{"compound": "Ca3Pd2Sb3", "space_group": "Cmcm", "method": "r2SCAN", "average Bader volume of Ca [Å3]": 14.8, "average Bader volume of Pd [Å3]": 25.5, "average Bader volume of Sb [Å3]": 33.7}
{"compound": "ClLaO2Pb", "space_group": "P2_1/m", "method": "r2SCAN", "average Bader volume of Pb [Å3]": 28.7, "average Bader volume of La [Å3]": 20.1, "average Bader volume of O [Å3]": 15.1, "average Bader volume of Cl [Å3]": 33.2}
{"compound": "Br2Cl2GeK2", "space_group": "I4/mmm", "method": "r2SCAN+rVV10", "average Bader volume of K [Å3]": 23.1, "average Bader volume of Ge [Å3]": 15.3, "average Bader volume of Br [Å3]": 46.5, "average Bader volume of Cl [Å3]": 29.6}
{"compound": "VFeNiPt", "space_group": "I-4m2", "method": "r2SCAN", "average Bader volume of V [Å3]": 9.5, "average Bader volume of Fe [Å3]": 11.2, "average Bader volume of Ni [Å3]": 11.8, "average Bader volume of Pt [Å3]": 18.8}
{"compound": "K3O6OsSr2", "space_group": "C2/m", "method": "r2SCAN", "average Bader volume of K [Å3]": 19.0, "average Bader volume of Sr [Å3]": 16.8, "average Bader volume of Os [Å3]": 11.6, "average Bader volume of O [Å3]": 15.2}
{"compound": "Al7Th2", "space_group": "Pbam", "method": "r2SCAN", "average Bader volume of Th [Å3]": 24.9, "average Bader volume of Al [Å3]": 19.5}
{"compound": "Al2Fe2IrRhZr2", "space_group": "P-4m2", "method": "r2SCAN", "average Bader volume of Zr [Å3]": 12.0, "average Bader volume of Fe [Å3]": 15.3, "average Bader volume of Rh [Å3]": 22.6, "average Bader volume of Ir [Å3]": 25.8, "average Bader volume of Al [Å3]": 7.2}
{"compound": "Nd5Ru19P12", "space_group": "P-62m", "method": "r2SCAN", "average Bader volume of Nd [Å3]": 17.2, "average Bader volume of Ru [Å3]": 15.5, "average Bader volume of P [Å3]": 13.8}
{"compound": "Mg3MoO6", "space_group": "R-3", "method": "r2SCAN", "average Bader volume of Mg [Å3]": 4.8, "average Bader volume of Mo [Å3]": 8.2, "average Bader volume of O [Å3]": 14.3}
{"compound": "Mg3MoN3", "space_group": "Cmcm", "method": "r2SCAN", "average Bader volume of Mg [Å3]": 5.0, "average Bader volume of Mo [Å3]": 20.5, "average Bader volume of N [Å3]": 16.0}
{"compound": "CaN2Si", "space_group": "Cmce", "method": "r2SCAN", "average Bader volume of Ca [Å3]": 12.7, "average Bader volume of Si [Å3]": 3.3, "average Bader volume of N [Å3]": 17.1}
{"compound": "CSi9Y15", "space_group": "P6_3mc", "method": "r2SCAN", "average Bader volume of Y [Å3]": 17.6, "average Bader volume of Si [Å3]": 34.4, "average Bader volume of C [Å3]": 21.1}
{"compound": "Eu2H3O9P3", "space_group": "P-1", "method": "r2SCAN", "average Bader volume of Eu [Å3]": 15.1, "average Bader volume of H [Å3]": 9.7, "average Bader volume of P [Å3]": 3.7, "average Bader volume of O [Å3]": 16.9}
{"compound": "NiO6PtSr3", "space_group": "R-3c", "method": "r2SCAN+U", "average Bader volume of Sr [Å3]": 15.9, "average Bader volume of Ni [Å3]": 10.8, "average Bader volume of Pt [Å3]": 11.8, "average Bader volume of O [Å3]": 13.1}
{"compound": "C16H12FeO2Se", "space_group": "P-1", "method": "r2SCAN+rVV10", "average Bader volume of Fe [Å3]": 9.6, "average Bader volume of H [Å3]": 6.7, "average Bader volume of C [Å3]": 11.2, "average Bader volume of O [Å3]": 20.0, "average Bader volume of Se [Å3]": 31.3}
{"compound": "Ca2Pd5Pt5", "space_group": "Pmmm", "method": "r2SCAN", "average Bader volume of Ca [Å3]": 13.5, "average Bader volume of Pd [Å3]": 17.4, "average Bader volume of Pt [Å3]": 20.4}
{"compound": "BaCu2BiSb", "space_group": "P4/nmm", "method": "r2SCAN+rVV10", "average Bader volume of Ba [Å3]": 26.3, "average Bader volume of Cu [Å3]": 17.0, "average Bader volume of Bi [Å3]": 30.2, "average Bader volume of Sb [Å3]": 30.4}
{"compound": "Br4HoRb", "space_group": "C2/c", "method": "r2SCAN+rVV10", "average Bader volume of Rb [Å3]": 28.8, "average Bader volume of Ho [Å3]": 15.5, "average Bader volume of Br [Å3]": 41.2}
{"compound": "BiCl2F", "space_group": "Immm", "method": "r2SCAN+rVV10", "average Bader volume of Bi [Å3]": 19.5, "average Bader volume of Cl [Å3]": 31.8, "average Bader volume of F [Å3]": 17.9}
{"compound": "AlCa2Ga3Ir2", "space_group": "Cm", "method": "r2SCAN", "average Bader volume of Ca [Å3]": 13.9, "average Bader volume of Ir [Å3]": 29.5, "average Bader volume of Ga [Å3]": 19.2, "average Bader volume of Al [Å3]": 11.7}
{"compound": "MnNb2Ta5", "space_group": "Pbam", "method": "r2SCAN", "average Bader volume of Ta [Å3]": 18.1, "average Bader volume of Nb [Å3]": 16.8, "average Bader volume of Mn [Å3]": 15.6}
{"compound": "Au5BiMg4", "space_group": "P4/mmm", "method": "r2SCAN", "average Bader volume of Mg [Å3]": 5.7, "average Bader volume of Au [Å3]": 28.2, "average Bader volume of Bi [Å3]": 25.1}
{"compound": "Co8Nb", "space_group": "I4/mmm", "method": "r2SCAN", "average Bader volume of Nb [Å3]": 12.6, "average Bader volume of Co [Å3]": 11.3}
{"compound": "CePu2Rb3Te6", "space_group": "C2/m", "method": "r2SCAN+rVV10", "average Bader volume of Rb [Å3]": 30.0, "average Bader volume of Ce [Å3]": 23.1, "average Bader volume of Pu [Å3]": 23.8, "average Bader volume of Te [Å3]": 51.1}
{"compound": "Na3S6UY2", "space_group": "C2/m", "method": "r2SCAN", "average Bader volume of Na [Å3]": 9.4, "average Bader volume of Y [Å3]": 14.5, "average Bader volume of U [Å3]": 21.1, "average Bader volume of S [Å3]": 33.3}
{"compound": "Ir2TiZr", "space_group": "P4/mmm", "method": "r2SCAN", "average Bader volume of Zr [Å3]": 13.3, "average Bader volume of Ti [Å3]": 8.4, "average Bader volume of Ir [Å3]": 21.5}
{"compound": "Ga3Ni2Sr2", "space_group": "C2/m", "method": "r2SCAN", "average Bader volume of Sr [Å3]": 20.1, "average Bader volume of Ni [Å3]": 18.4, "average Bader volume of Ga [Å3]": 21.3}
{"compound": "Bi2CdO2Se2", "space_group": "P4_2/nmc", "method": "r2SCAN", "average Bader volume of Bi [Å3]": 19.3, "average Bader volume of Cd [Å3]": 21.0, "average Bader volume of O [Å3]": 12.4, "average Bader volume of Se [Å3]": 31.0}
{"compound": "Sn3Bi", "space_group": "Immm", "method": "r2SCAN+rVV10", "average Bader volume of Sn [Å3]": 27.9, "average Bader volume of Bi [Å3]": 30.8}
{"compound": "La3YO", "space_group": "Pm-3m", "method": "r2SCAN+rVV10", "average Bader volume of La [Å3]": 31.7, "average Bader volume of Y [Å3]": 29.8, "average Bader volume of O [Å3]": 12.9}
{"compound": "Ti4Nb2Zn3C3", "space_group": "C2/c", "method": "r2SCAN", "average Bader volume of Ti [Å3]": 9.6, "average Bader volume of Nb [Å3]": 15.7, "average Bader volume of Zn [Å3]": 19.7, "average Bader volume of C [Å3]": 12.1}
{"compound": "double perovskite La2NiO6Ti", "method": "r2SCAN+U", "average Bader volume of La [Å3]": 17.4, "average Bader volume of Ni [Å3]": 8.5, "average Bader volume of Ti [Å3]": 6.6, "average Bader volume of O [Å3]": 12.0}